Calculated properties

| Crystal | Theory | Remark | Electron injection barrier [eV] | Hole injection barrier [eV] |
|---|---|---|---|---|
| Fm-3m TiC(100) on I4/m Ba2CaWO6(110) | r²SCAN+rVV10 with HSE06 band edges | this method failed a lab check: a barrier's change between two metals on one substrate | 1.45 | 2.80 |